DFT results

1. tetragonal perovskite strontium hafnate: GGA-PBEsol volume of the unit cell (20 atoms) 270.1 Å³
2. tetragonal Mg<sub>2</sub>Pt<sub>9</sub>Ru (P4/mmm, No. 123): PET-OMat-S (machine-learned potential) cell volume V (12 atoms) 184.7 Å³
3. tetragonal BiLuOS<sub>2</sub> (P4/nmm, No. 129): r2SCAN+D3(BJ) conventional cell volume (10 atoms) 207.0 Å³, volume per atom 20.70 Å³
4. tetragonal Na<sub>2</sub>OSbY (P4/mmm, No. 123): r²SCAN cell volume (Z = 1) 98.55 Å³
5. hexagonal Be<sub>2</sub>Hf (P6/mmm, No. 191): PET-OMAD-S (machine-learned potential) unit cell volume (3 atoms) 38.61 Å³, volume per atom 12.87 Å³
6. monoclinic Zn<sub>2</sub>P<sub>2</sub>S<sub>6</sub> (zinc phosphorus trisulfide) (C2/m, No. 12): HSE conventional cell volume 469.2 Å³, number of formula units Z 2
7. tetragonal HLuSiTi (P4/nmm, No. 129): r²SCAN unit cell volume (Z = 2) 118.4 Å³, volume per atom 14.80 Å³
8. monoclinic Mg<sub>7</sub>S<sub>6</sub>SeTeZn (Cm, No. 8): GGA-PBEsol unit cell volume 757.2 Å³, number of atoms in the cell 32, volume per atom 23.66 Å³
9. hexagonal GeNaO<sub>4</sub>Rh (P-6, No. 174): r2SCANh volume of the conventional unit cell (Z = 3) 209.6 Å³
10. orthorhombic Hf<sub>3</sub>O<sub>8</sub>Pb (Pmmm, No. 47): HSE unit cell volume (12 atoms) 154.6 Å³
11. K2SnBr6 (I4/m): GGA-PBEsol volume of the conventional unit cell (Z = 2) 577.7 Å³
12. trigonal Al<sub>3</sub>As<sub>2</sub>GaP<sub>2</sub> (P3m1, No. 156): HSE unit-cell volume (8 atoms) 173.5 Å³
13. tetragonal Pt<sub>2</sub>SbSnZn<sub>2</sub> (P-4m2, No. 115): r2SCAN+rVV10 volume of the unit cell 116.3 Å³, number of atoms in the cell 6
14. tetragonal Al<sub>2</sub>Ti<sub>2</sub>W (P4/mbm, No. 127): vdW-DF2 volume of the conventional unit cell (10 atoms) 167.6 Å³, volume per atom 16.76 Å³
15. rhombohedral Ru<sub>3</sub>Si<sub>4</sub>W (R3, No. 146): GGA-PBEsol volume of the conventional unit cell (hexagonal axes, Z = 3) 317.1 Å³, volume per atom 13.21 Å³
16. orthorhombic MgSeTe<sub>4</sub>Zn<sub>4</sub> (Imm2, No. 44): GGA-PBEsol unit-cell volume 553.0 Å³, number of formula units Z 2